Within r²SCAN, YMgCo [Cmcm, No. 63] is found to have a log moment slope with log volume of 0.75 and a hydrostatic bulk modulus of 53.0 GPa. Within r2SCAN with HSE06 band edges, a niobium atom occupying a molybdenum lattice site (Nb_Mo) in In2MoO6 [P4_2/mnm, No. 136] is found to have a zero phonon line (electron capture at charge 0) of 1.54 eV, a relaxation energy (electron capture at charge 0) of 0.93 eV, a mean phonon energy (electron capture at charge 0) of 47 meV, a lower bound on the Huang Rhys factor (electron capture at charge 0) of 20.0, a classical barrier to nonradiative capture (electron capture at charge 0) of 0.10 eV and an emission peak if radiative (electron capture at charge 0) of 0.60 eV. Within r2SCAN+rVV10, Y8PdGe3Te4 [R-3m, No. 166] is found to have a plasma frequency of 1.75 eV, a rms Fermi velocity of 2.85 ×10⁵ m/s, a resistivity times mean free path of 49.5 ×10⁻¹⁶ Ω m², a lowest plasma frequency of 1.72 eV, a highest plasma frequency of 1.80 eV and a resistivity times mean free path along best axis of 46.1 ×10⁻¹⁶ Ω m². Within r²SCAN, Cu2PtSn [Pmmn] is found to have a colour CIELAB (L*) of 77, a colour CIELAB (a*) of 5, a colour CIELAB (b*) of 1 and a colour CIELAB (C*) of 5. The silver self-interstitial (Ag_i) in chalcopyrite silver gallium telluride (defect formation energy minimized over growth conditions) was studied in r2SCAN+rVV10 with HSE06 band edges, where its formation energy with Fermi level at valence band top (charge +1) equals 0.34 eV, its formation energy with Fermi level at valence band top (charge 0) equals 1.57 eV and its formation energy with Fermi level at valence band top (charge -1) equals 3.17 eV. Within r2SCAN+U, CoInGa2O6 [C2/c, No. 15] is found to have an electrons per atom (filled shells, Ga 4s) of 0.5, a band centre from the valence band top (filled shells, Ga 4s) of -5.59 eV, an electrons per atom (filled shells, Ga 4p) of 0.7, a band centre from the valence band top (filled shells, Ga 4p) of -3.41 eV, an electrons per atom (filled shells, O 2p) of 5.0 and a band centre from the valence band top (filled shells, O 2p) of -2.41 eV. Within r2SCAN+U, CrV3(PO4)6 [R3] is found to have a field gradient Vzz (Cr) of 0.116 ×10²¹ V/m², a field gradient's asymmetry (Cr) of 0.00, a quadrupole coupling size (Cr) of 0.421 MHz and a highest NQR line (Cr) of 0.210 MHz. Within r²SCAN, Tb3Ni6Al2 [Im-3m, No. 229] is found to have a colour CIELAB (L*) of 85, a colour CIELAB (a*) of -1, a colour CIELAB (b*) of 13 and a colour CIELAB (C*) of 13. ZnSnTeO6 [P321, No. 150] was studied in r²SCAN, where its strongest infrared line equals 472 cm-1, its strongest infrared line's intensity equals 919 km/mol, its total infrared intensity equals 6002 km/mol and its highest polar longitudinal frequency equals 778 cm-1. An antimony atom occupying a silicon lattice site (Sb_Si) in MnAlSi [I4mm, No. 107] was studied in r2SCAN with HSE06 band edges (remark: further charges may be stable), where its transition level above valence band (+1/0) equals 1.48 eV and its transition level below conduction band (+1/0) equals 0.56 eV. Within r2SCAN+rVV10, SrBiO3 [P2_1/c, No. 14] is found to have a formation energy of -2.1 eV per atom. Sn3InN2 [P6_3/mmc, No. 194] (P = 16 GPa) was studied in r²SCAN, where its lattice constant a equals 3.157 Å, its lattice constant c equals 22.01 Å, its density equals 8.723 g/cm³, its mean distance to the nearest neighbour equals 2.456 Å and its mean distance from the Sn site to its first shell of neighbours equals 2.353 Å. Within r²SCAN, La2C2S [C2/c] is found to have a wavelength (dip in reflectance) of 450 nm and a reflectance (dip in reflectance) of 10 %. Within r2SCAN+rVV10, ordered GeTe0.5Se0.5 [Pm, No. 6] is found to have a reflectance (450 nm) of 61 %, a reflectance (550 nm) of 64 %, a reflectance (633 nm) of 63 % and a reflectance (650 nm) of 63 %. Within r²SCAN, BaPd2Sn2 [P21/m] is found to have a plasma frequency of 4.07 eV, a rms Fermi velocity of 5.53 ×10⁵ m/s, a resistivity times mean free path of 18.1 ×10⁻¹⁶ Ω m², a lowest plasma frequency of 3.02 eV, a highest plasma frequency of 4.73 eV and a resistivity times mean free path along best axis of 13.4 ×10⁻¹⁶ Ω m². Within r²SCAN, Mg5TiIr6 [Immm] is found to have a plasma frequency of 5.62 eV, a rms Fermi velocity of 7.41 ×10⁵ m/s, a resistivity times mean free path of 12.2 ×10⁻¹⁶ Ω m², a lowest plasma frequency of 4.65 eV, a highest plasma frequency of 6.58 eV and a resistivity times mean free path along best axis of 9.26 ×10⁻¹⁶ Ω m². Within r²SCAN, TiSn3O8 [Immm, No. 71] is found to have a magnetic moment of 0.0 μB per atom. C2/m TaSb2(001) on I-42d AgAlSe2(101) was studied in r2SCAN+rVV10 (remark: this method failed a lab check: work of separation), where its work of separation equals 1.56 J/m². Within r²SCAN, SrIrPdGaSn [P4/nmm, No. 129] is found to have a states at the Fermi level of 0.53 per eV per atom. Vanadium diffusing interstitially in germanium (diamond-cubic, 2+ charge state, unpaired electrons: 3) was studied in RPA+ on HSE06's orbitals (remark: The program warned of gap_may_close), where its migration barrier (in all three dimensions) equals 1.04 eV. SnCdTe2 [P3m1, No. 156] (+3% equibiaxial strain in (0001), other strain components zero) was studied in HSEsol, where its calculated band gap equals 0.4 eV. Within r2SCAN with spin–orbit coupling, LaFeC2 [P41] is found to have an orbital moments (spins along c, Fe) of 0.042 μB and an orbital moments (spins along a, Fe) of 0.035 μB. zinc blende gallium(III) nitride [F-43m, No. 216] (+1.5% shear, axes [110] and [001]) was studied in r²SCAN, where its lowest optical phonon at the zone centre (negative if imaginary) equals 541.4 cm⁻¹, its mean electronic relative permittivity equals 5.507 and its long-wavelength refractive index (mean over directions) equals 2.347. Experiment gives unstrained GaN (sphalerite, F-43m) a refractive index of 2.3 (298 K, average between LO phonon and gap (n infinity)). Experiment gives unstrained GaN (zinc blende, F-43m) an electronic permittivity of 5.35 (single crystal, 300 K). wurtz-stannite Ag2CdSnS4 was studied in r2SCAN+rVV10, where its electron mass (along c) equals 0.14 m_e, its electron mass (along a) equals 0.15 m_e and its electron mass (along b) equals 0.16 m_e.